DFT results

Within PBE+D3(BJ), a 2D slab of Pt₃SSe₅ [P31m] (2 layers thick) is found to have a cleaving energy of 0.68 J m-2. KIr(SO₄)₂ [C2/m] was studied in DFT-r2SCAN (remark: without LO-TO splitting), where its highest phonon wavenumber at q = 0 (without LO–TO splitting) equals 1287 cm^-1. TaRuAgAl [I-4m2] was studied in DFT (LDA), where its electronic density of states near the Fermi level (within about 0.2 eV) equals 0.938 states/eV per atom and its avg. Fermi velocity v_F equals 3.208 10⁵ m/s. Within SevenNet-l3i5+D3(BJ) (machine-learned potential), InScF₆ [P-3m1] is found to have a mean atomic volume of 12.7 Å³ per atom. LiLuO2 [I41/amd] was studied in DFT-PBEsol, where its shear modulus (VRH average) equals 63.80 GPa, its Young's modulus E in the Hill approximation equals 160.3 GPa, its single-crystal elastic constant C11 equals 271.4 GPa, its single-crystal elastic constant C12 equals 125.1 GPa and its single-crystal elastic constant C13 equals 78.03 GPa. Within DFT-r2SCAN, BaSi2 [P63/mmc] is found to have a computed band gap E_g of 0.00 eV. When BaSi2 (Pnma) is measured, the band gap is 1.3 eV. Within a calculation of effective masses (r2SCAN on HSE06's structure, without spin-orbit coupling), LiHfON [Pmmn] is found to have a mean hole effective mass m_h* of 0.40 m_e, an electron DOS mass of 0.85 m_e, an effective electron mass m_n* in the direction of lowest mass of 0.20 m_e, a largest principal value of the conduction-band effective mass tensor of 4.32 m_e, a splitting between the lowest and next conduction bands at the conduction band minimum of 1.27 eV and a DOS effective mass m_d* for holes of 0.73 m_e. Ba3HfTi2O9 [Pmm2] (+1.6% uniaxial strain along [010], other dimensions held) was studied in DFT-PBEsol (remark: doubtful), where its m_h* (harmonic average over directions) equals 1.213 m_e. Within DFT-HSE06, PdAsP [Cc] is found to have a computed direct gap E_g^dir of 1.20 eV. A 2D slab of Ga₂SeS (biaxial strain ε_∥ = +1%) was studied in DFT-PBE (remark: doubtful), where its ionization energy equals 5.87 eV. TlNdSe₂ [R-3m] was studied in r2SCAN+rVV10, where its mass density equals 6.90 g/cm³ and its ΔE vs. competing phases equals -29 meV/atom. Within DFT-r2SCAN, CaLaIr₂P [C2] is found to have a ΔE_f of -0.91 eV/atom. VNbCS [R3m] was studied in PW91, where its electronic density of states near the Fermi level (within about 0.2 eV) equals 0.532 states/eV per atom and its avg. Fermi velocity v_F equals 3.546 10⁵ m/s. LiF (temperature: 300) was studied in DFT-r2SCAN, where its r2SCAN-BTE phonon thermal conductivity at 300 K, maximised over all directions equals 14.85 W m⁻¹ K⁻¹, its directionally averaged lattice thermal conductivity κ_l at 300 K for a monoisotopic composition (Peierls–Boltzmann equation, r2SCAN) equals 14.92 W m⁻¹ K⁻¹, its proportion of heat-carrying phonon scattering due to four-phonon interactions in an r2SCAN BTE calculation at 300 K equals 22 % and its phonon mean-free-path at a normalised accumulated thermal conductivity of 0.5 at 300 K (Peierls–Boltzmann equation, r²SCAN) equals 13.9 nm. MnInO3 [Cc] (double counting: following, kelvin: 600) was studied in PBEsol+DMFT at 600 K, paramagnetic, where its PM-phase electronic gap within DMFT equals 1.3 eV, its largest long-lived local moment along one axis in paramagnetic DMFT equals 3.9 μ_B and its largest instantaneous local magnetic moment along one axis from DMFT equals 4.00 μ_B. A 2D slab of ZrTi₂SnTe₈ [P2/m] (1L) was studied in PBE+D3(BJ), where its cleaving energy equals 0.52 J m-2.